Simulation summary

Within SevenNet-0 (machine-learned potential), DyMn<sub>2</sub>GeSi (space group I4mm) (remark: without LO-TO splitting) is found to have a top zone-centre optical mode of 337 1/cm.

The (001) surface of Gd<sub>2</sub>ZnO<sub>4</sub> (space group C2/m) (O termination above Gd, from the bulk band edges) was studied in r²SCAN, where its conduction band minimum below the vacuum level equals 2.67 eV.

Ba<sub>0.5</sub>Pb<sub>0.5</sub>Zr<sub>0.25</sub>Ti<sub>0.75</sub>O<sub>3</sub>/NaTaO<sub>3</sub>, coherently strained to (001)-oriented KTaO<sub>3</sub> was studied in a dielectric-dependent hybrid + SOC (remark: this method failed a lab check: barrier for electrons), where its conduction band offset (second layer relative to the first layer) equals 0.574 eV.

C36 Laves phase HfFe<sub>2</sub> was studied in r²SCAN, where its density of states at the Fermi level equals 0.52 per eV per atom.